Q: What does DFT (r2SCAN) give for Zr5Ir2 (space group C2/c, No. 15)?
A: The optical reflectivity R at 450 nm is 46 %, the optical reflectivity R at 550 nm is 53 %, the optical reflectivity R at 633 nm is 56 % and the optical reflectivity R at 650 nm is 56 %.

Q: What does DFT (r2SCAN) give for ThSi2-type barium digermanide?
A: The optical reflectivity R at 450 nm is 38 %, the optical reflectivity R at 550 nm is 34 %, the optical reflectivity R at 633 nm is 44 % and the optical reflectivity R at 650 nm is 47 %.

Q: What does DFT (r2SCAN) give for SrAg2Al (space group R-3m, No. 166)?
A: The optical reflectivity R at 450 nm is 57 %, the optical reflectivity R at 550 nm is 53 %, the optical reflectivity R at 633 nm is 71 % and the optical reflectivity R at 650 nm is 73 %.

Task: estimate the DFT (r2SCAN) result for Co2MnIn (space group P4/mmm, No. 123).
Answer: optical reflectivity R at 450 nm 51 %, optical reflectivity R at 550 nm 48 %, optical reflectivity R at 633 nm 46 % and optical reflectivity R at 650 nm 46 %

Task: estimate the DFT (r2SCAN) result for MoPd5Cu4 (space group P4/mmm, No. 123).
Answer: optical reflectivity R at 450 nm 60 %, optical reflectivity R at 550 nm 61 %, optical reflectivity R at 633 nm 63 % and optical reflectivity R at 650 nm 63 %

Q: What does DFT (r2SCAN) give for Zr2TaAl (space group Pmmm, No. 47)?
A: The optical reflectivity R at 450 nm is 57 %, the optical reflectivity R at 550 nm is 56 %, the optical reflectivity R at 633 nm is 56 % and the optical reflectivity R at 650 nm is 56 %.

Task: estimate the DFT (r2SCAN) result for Mg5Au4 (space group P63/mcm, No. 193).
Answer: optical reflectivity R at 450 nm 81 %, optical reflectivity R at 550 nm 81 %, optical reflectivity R at 633 nm 83 % and optical reflectivity R at 650 nm 83 %

Q: What does DFT (r2SCAN) give for Sc4GaSe2S (space group P2/m, No. 10)?
A: The optical reflectivity R at 450 nm is 33 %, the optical reflectivity R at 550 nm is 39 %, the optical reflectivity R at 633 nm is 43 % and the optical reflectivity R at 650 nm is 44 %.

Task: estimate the DFT (r2SCAN) result for Ba3Pd3Zn8 (space group Immm, No. 71).
Answer: optical reflectivity R at 450 nm 49 %, optical reflectivity R at 550 nm 53 %, optical reflectivity R at 633 nm 60 % and optical reflectivity R at 650 nm 62 %

Task: estimate the DFT (r2SCAN) result for Ce2Ir2Pb (space group P4/mbm, No. 127).
Answer: optical reflectivity R at 450 nm 58 %, optical reflectivity R at 550 nm 58 %, optical reflectivity R at 633 nm 63 % and optical reflectivity R at 650 nm 62 %

Q: What does DFT (r2SCAN) give for Sr6Au5As (space group Immm, No. 71)?
A: The optical reflectivity R at 450 nm is 32 %, the optical reflectivity R at 550 nm is 43 %, the optical reflectivity R at 633 nm is 49 % and the optical reflectivity R at 650 nm is 51 %.

Q: What does DFT (r2SCAN) give for Y3RhZn2 (space group Cmmm, No. 65)?
A: The optical reflectivity R at 450 nm is 42 %, the optical reflectivity R at 550 nm is 42 %, the optical reflectivity R at 633 nm is 49 % and the optical reflectivity R at 650 nm is 51 %.

Q: What does DFT (r2SCAN) give for Ba3Pd9Sn2 (space group Immm, No. 71)?
A: The optical reflectivity R at 450 nm is 48 %, the optical reflectivity R at 550 nm is 49 %, the optical reflectivity R at 633 nm is 52 % and the optical reflectivity R at 650 nm is 52 %.

Task: estimate the DFT (r2SCAN) result for Ba3Au8 (space group Immm, No. 71).
Answer: optical reflectivity R at 450 nm 39 %, optical reflectivity R at 550 nm 45 %, optical reflectivity R at 633 nm 53 % and optical reflectivity R at 650 nm 53 %

Task: estimate the r2SCAN+rVV10 result for BaZn3Sb3 (space group P63/m).
Answer: optical reflectivity R at 450 nm 44 %, optical reflectivity R at 550 nm 34 %, optical reflectivity R at 633 nm 30 % and optical reflectivity R at 650 nm 28 %

Task: estimate the DFT (r2SCAN) result for Fe5Sn (space group P-3m1, No. 164).
Answer: optical reflectivity R at 450 nm 48 %, optical reflectivity R at 550 nm 51 %, optical reflectivity R at 633 nm 55 % and optical reflectivity R at 650 nm 57 %

Q: What does DFT (r2SCAN) give for Y4GaTeS2 (space group P2/m)?
A: The optical reflectivity R at 450 nm is 31 %, the optical reflectivity R at 550 nm is 36 %, the optical reflectivity R at 633 nm is 41 % and the optical reflectivity R at 650 nm is 42 %.

Task: estimate the DFT (r2SCAN) result for MgCuZn (space group P-4m2, No. 115).
Answer: optical reflectivity R at 450 nm 66 %, optical reflectivity R at 550 nm 69 %, optical reflectivity R at 633 nm 76 % and optical reflectivity R at 650 nm 77 %

Q: What does DFT (r2SCAN) give for CaNi2In3 (space group Cmcm, No. 63)?
A: The optical reflectivity R at 450 nm is 52 %, the optical reflectivity R at 550 nm is 50 %, the optical reflectivity R at 633 nm is 52 % and the optical reflectivity R at 650 nm is 52 %.

Task: estimate the DFT (r2SCAN) result for PrPt5 (space group P6/mmm).
Answer: optical reflectivity R at 450 nm 59 %, optical reflectivity R at 550 nm 67 %, optical reflectivity R at 633 nm 64 % and optical reflectivity R at 650 nm 64 %

Task: estimate the DFT (r2SCAN) result for Mg5Au4Ga (space group P4/mmm, No. 123).
Answer: optical reflectivity R at 450 nm 85 %, optical reflectivity R at 550 nm 88 %, optical reflectivity R at 633 nm 88 % and optical reflectivity R at 650 nm 88 %

Q: What does DFT (r2SCAN) give for ScMg6Ag (space group P-6m2, No. 187)?
A: The optical reflectivity R at 450 nm is 69 %, the optical reflectivity R at 550 nm is 71 %, the optical reflectivity R at 633 nm is 71 % and the optical reflectivity R at 650 nm is 72 %.

Task: estimate the DFT (r2SCAN) result for PtAuSb (space group C2/m, No. 12).
Answer: optical reflectivity R at 450 nm 56 %, optical reflectivity R at 550 nm 65 %, optical reflectivity R at 633 nm 68 % and optical reflectivity R at 650 nm 69 %

Task: estimate the DFT (r2SCAN) result for TaNiZn (space group Pmma, No. 51).
Answer: optical reflectivity R at 450 nm 55 %, optical reflectivity R at 550 nm 55 %, optical reflectivity R at 633 nm 57 % and optical reflectivity R at 650 nm 57 %

Q: What does DFT (r2SCAN) give for Sr2Ni3Ge2 (space group Pmma, No. 51)?
A: The optical reflectivity R at 450 nm is 47 %, the optical reflectivity R at 550 nm is 50 %, the optical reflectivity R at 633 nm is 52 % and the optical reflectivity R at 650 nm is 54 %.

Task: estimate the DFT (r2SCAN) result for Mg4Ag2Au (space group R-3m, No. 166).
Answer: optical reflectivity R at 450 nm 74 %, optical reflectivity R at 550 nm 75 %, optical reflectivity R at 633 nm 74 % and optical reflectivity R at 650 nm 75 %

Task: estimate the r2SCAN+U+rVV10 result for RbCuBr3 (space group I4/mmm, No. 139).
Answer: optical reflectivity R at 450 nm 7 %, optical reflectivity R at 550 nm 21 %, optical reflectivity R at 633 nm 17 % and optical reflectivity R at 650 nm 16 %

Task: estimate the DFT (r2SCAN) result for La2Pt3SnGe4 (space group P-4m2, No. 115).
Answer: optical reflectivity R at 450 nm 49 %, optical reflectivity R at 550 nm 51 %, optical reflectivity R at 633 nm 53 % and optical reflectivity R at 650 nm 52 %

Q: What does DFT (r2SCAN) give for YPt9In2 (space group P4/mmm, No. 123)?
A: The optical reflectivity R at 450 nm is 63 %, the optical reflectivity R at 550 nm is 62 %, the optical reflectivity R at 633 nm is 61 % and the optical reflectivity R at 650 nm is 61 %.

Q: What does DFT (r2SCAN) give for ErCuSb2 (space group P4/nmm, No. 129)?
A: The optical reflectivity R at 450 nm is 48 %, the optical reflectivity R at 550 nm is 48 %, the optical reflectivity R at 633 nm is 49 % and the optical reflectivity R at 650 nm is 49 %.

Q: What does DFT (r2SCAN) give for PtAg3Au4 (space group I4/mmm, No. 139)?
A: The optical reflectivity R at 450 nm is 51 %, the optical reflectivity R at 550 nm is 60 %, the optical reflectivity R at 633 nm is 67 % and the optical reflectivity R at 650 nm is 68 %.

Task: estimate the DFT (r2SCAN) result for Ti2Ir (space group Cmcm, No. 63).
Answer: optical reflectivity R at 450 nm 51 %, optical reflectivity R at 550 nm 58 %, optical reflectivity R at 633 nm 61 % and optical reflectivity R at 650 nm 61 %